r2SCAN+rVV10 gives monoclinic BaSn2S3 (Pm) an average Bader charge of Ba of 1.44 e, an average Bader charge of Sn of 0.97 e and an average Bader charge of S of -1.13 e.